DFT results

MnFeAs (space group P-62m, no. 189) / r2SCAN / unit cell volume (9 atoms): 127.3 Å³ / volume per atom: 14.14 Å³
AgHg2TlSe2S2 (space group Cm) / r2SCAN / unit cell volume (Z = 2): 440.7 Å³ / volume per atom: 27.54 Å³